Computed values

Q: What does DFT (PBEsol) give for BaPtAl<sub>2</sub> in R-3m, no. 166?
A: The volume is 24.2 Å³ per atom.